## Ag3WBr2Cl6 (space group C2/m)
r2SCAN+U+rVV10 results
sizes of spin moments (with spin-orbit coupling, W): 1.10 μB
net spin moment (with spin-orbit coupling): 0.97 μB per formula unit

## rhombohedral PuPt3Rb2O12 (space group R-3m)
r²SCAN results
sizes of spin moments (with spin-orbit coupling, Pt): 0.25 μB
sizes of spin moments (with spin-orbit coupling, Pu): 1.14 μB
net spin moment (with spin-orbit coupling): 1.58 μB per formula unit